Simulation summary

PET-OMAD-S (machine-learned potential) gives monoclinic La2 P4 Sc1 Zr1 (P2/m) a unit cell volume of 175.3 Å³ and a number of atoms in the cell of 8.

r2SCAN gives orthorhombic Li1 S1 Se1 Y1 (Cmm2) a unit cell volume (16 atoms) of 361.7 Å³.

PET-OMAD-S (machine-learned potential) predicts that tetragonal S1 Sb4 Sc4 Se3 (I4mm) has a unit cell volume of 528.7 Å³, a number of formula units Z of 2 and a volume per atom of 22.03 Å³.

r2SCAN+rVV10 gives trigonal Br6 Pu2 Tl1 (P3̄1m) a unit cell volume (9 atoms) of 338.7 Å³.

r2SCAN+rVV10 gives orthorhombic Al1 As4 Ga2 In1 (Pmn2₁) a unit cell volume (16 atoms) of 381.4 Å³.

PBEsol gives tetragonal Mo5 Nb4 Ti1 (P4/mmm) a unit cell volume (Z = 1) of 161.0 Å³.

optB86b-vdW gives rhombohedral As1 Ga1 In1 Sb1 (R3m) a unit cell volume (hexagonal axes) of 352.2 Å³ and a number of formula units Z of 3.

r2SCAN+rVV10 gives Y3Co2Zn (P4/mmm) a unit cell volume of 122.1 Å³ and a number of formula units Z of 1.

LDA gives monoclinic Hf4 Sn1 Zn1 (C2/m) a unit cell volume (Z = 2) of 233.1 Å³.

r2SCAN gives rhombohedral La1 O2 Y1 (R3̄m) a unit cell volume (hexagonal axes, 12 atoms) of 250.7 Å³.

PBE+D3(BJ) gives In7P5As2 (R3m) a unit cell volume (hexagonal axes, Z = 3) of 1119 Å³.

PBEsol predicts that Sn3Pb3Si2 (Pmm2) has a unit cell volume of 262.4 Å³ and a number of atoms in the cell of 8.